Simulation summary

crystal & space group & system & functional & remark & result \\
\hline
hexagonal trilithium phosphide & - & vanadium substituting for Li, 4f (1/3, 2/3, z) with z = 0.58 & HSE06 & - & (+/2+) CTL above the VBM 0.16 eV; (+/2+) CTL below the CBM 1.14 eV; (0/+) CTL above the VBM 1.27 eV; (0/+) CTL below the CBM 0.04 eV \\
Ca$_2$O$_8$Zr$_3$ & C2/m & Li$_{\mathrm{Ca}}$ defect & HSE06 & further charges may be stable & (0/+) CTL above the VBM 0.30 eV; (0/+) CTL below the CBM 5.09 eV; (-/0) CTL above the VBM 0.88 eV; (-/0) CTL below the CBM 4.51 eV \\